Compound	Space group	Theory	Remark	Result
Ta$_2$NbN$_3$	P$\bar{6}$	SevenNet-l3i5 (machine-learned potential)	-	cell volume V (Z = 1) 70.30 Å³
AlB2AsPSb	Cm	HSE06	-	unit-cell volume (24 atoms) 416.8 Å³
HfZrS3Se	P3m1	LDA	-	conventional cell volume (6 atoms) 128.7 Å³; volume per atom 21.46 Å³
ZrNb$_3$Si$_4$	Pmm2	MACE-MPA-0 (machine-learned potential)	-	conventional cell volume 130.3 Å³; number of atoms in the cell 8
NaLiBa$_2$F$_6$	P2$_1$/c	r2SCAN	-	volume of the conventional unit cell 279.6 Å³; number of formula units Z 2
K$_4$ZnO$_3$	C2/m	r2SCAN	-	unit-cell volume (32 atoms) 658.9 Å³
AgScF$_4$	P4/mmm	LDA	-	cell volume V 95.53 Å³; number of atoms in the cell 6; volume per atom 15.92 Å³
Nb2Fe5SiB2	P4/mbm	r2SCAN	-	volume of the unit cell (20 atoms) 210.2 Å³
HfZrO$_4$ (HZO)	I$\bar{4}$m2	WC	-	unit cell volume 169.0 Å³; number of atoms in the cell 12
Cd$_3$SeTe$_2$	P3m1	PBEsol	-	unit cell volume (Z = 2) 386.1 Å³
TaNbCN	R3m	SevenNet-0 (machine-learned potential)	-	cell volume (hexagonal axes, 12 atoms) 134.9 Å³
LiI	P63mc	PET-MAD-S 1.6+D3(BJ) (machine-learned potential)	-	volume of the unit cell 125.8 Å³; number of atoms in the cell 4
Hf$_4$AuC$_2$P	P$\bar{6}$m2	PET-OMat-S (machine-learned potential)	-	cell volume V (8 atoms) 127.0 Å³
Sc$_2$TaNbGe$_2$	P$\bar{4}$m2	r2SCAN	-	unit cell volume (6 atoms) 113.7 Å³
Ni$_2$PtAl$_5$	Imm2	BEEF-vdW	-	conventional cell volume 220.7 Å³; number of formula units Z 2
TaTiCN	R3m	r2SCAN	-	unit cell volume (hexagonal axes, Z = 3) 124.8 Å³
VWN$_2$	Imm2	AM05	-	volume of the conventional unit cell (Z = 2) 73.71 Å³
POF	P21	rVV10	-	unit cell volume 95.35 Å³; number of atoms in the cell 6
MgCu2SnTeSe3	Cm	r2SCAN	-	unit cell volume (16 atoms) 406.7 Å³
Ta$_4$NbWC$_2$N$_4$	Imm2	PBE	-	unit cell volume (Z = 2) 279.4 Å³; volume per atom 11.64 Å³
CaAlGa$_3$O$_7$	P1	PBE	-	cell volume (Z = 2) 328.9 Å³; volume per atom 13.70 Å³
MgGeP$_2$ (magnesium germanium phosphide)	Amm2	PBEsol	-	unit cell volume (32 atoms) 714.4 Å³; volume per atom 22.33 Å³
Zn$_2$SiAs$_3$	Cm	PBEsol	doubtful: it relaxed to a cell whose proportions differ from the given one's by over 8%	unit cell volume 255.8 Å³; number of formula units Z 2
Co2AgCu	R3m	PET-OMat-S (machine-learned potential)	-	cell volume (hexagonal axes) 155.3 Å³; number of formula units Z 3